{"compound": "tetragonal Ta4ZnB (tantalum zinc boride)", "space_group": "P4/mcc, No. 124", "method": "r2SCAN", "ρλ product along the least favorable axis [×10⁻¹⁶ Ω m²]": 25.0}
{"compound": "Sr2RuPdN", "space_group": "P4/mmm", "method": "r2SCAN", "ρλ product along the least favorable axis [×10⁻¹⁶ Ω m²]": 19.7}
{"compound": "tetragonal intermetallic SrPdAgSn2", "space_group": "I-4m2, No. 119", "method": "r2SCAN", "ρλ product along the least favorable axis [×10⁻¹⁶ Ω m²]": 15.1}
{"compound": "tetragonal intermetallic ScRh2Ga", "space_group": "P4/mmm, No. 123", "method": "r2SCAN", "ρλ product along the least favorable axis [×10⁻¹⁶ Ω m²]": 46.7}
{"compound": "orthorhombic intermetallic Y2Co2Cu", "space_group": "Immm, No. 71", "method": "r2SCAN", "ρλ product along the least favorable axis [×10⁻¹⁶ Ω m²]": 39.2}
{"compound": "hexagonal intermetallic TbNiZn", "space_group": "P-62m, No. 189", "method": "r2SCAN", "ρλ product along the least favorable axis [×10⁻¹⁶ Ω m²]": 19.0}
{"compound": "tetragonal intermetallic SrAu2Zn6", "space_group": "P4/mmm, No. 123", "method": "r2SCAN", "ρλ product along the least favorable axis [×10⁻¹⁶ Ω m²]": 20.8}
{"compound": "tetragonal intermetallic SrMg6Zn2", "space_group": "P4/mmm, No. 123", "method": "r2SCAN", "ρλ product along the least favorable axis [×10⁻¹⁶ Ω m²]": 12.9}